Simulation summary

Within r2SCAN+U+rVV10, monoclinic MgFeBr4 (C2/m, No. 12) is found to have an in-plane hole effective mass of 2.8 m0, an effective hole mass for density of states calculations of 5.3 m0, a valence-band effective DOS at room temperature of 3.1e+20 cm^-3, an energy offset ΔE to the next same-spin valence band of 0.00 eV and an energy spacing ΔE between the α- and β-spin valence-band tops of 0.04 eV.